Calculated properties

BaH₅In in #33 was studied in HSE06, where its magnetic moment equals 0.00 μB per formula unit.
Within HSE06, cubic tricobalt tetroxide (remark: in its own antiferromagnetic order) is found to have a magnetic moment of 0.00 μB per formula unit.
Ge₁₃Lu₃Ru₄ in #223 was studied in r²SCAN, where its magnetic moment equals 0.00 μB per formula unit.
Within r²SCAN+rVV10, Ba₆OPb₂ in #128 is found to have a magnetic moment of 0.00 μB per formula unit.
Within HSE06, CdK₂S₄Si in #59 is found to have a magnetic moment of 0.00 μB per formula unit.
InGa3Se4 in R3m was studied in r²SCAN+rVV10, where its magnetic moment equals 0.00 μB per formula unit.
Cr₅MgTe₈ in #216 was studied in TPSS (remark: another spin order may be lower), where its magnetic moment equals 16.00 μB per formula unit.
Within MVS, Fe₃Pt in #10 (remark: another spin order may be lower) is found to have a magnetic moment of 9.22 μB per formula unit.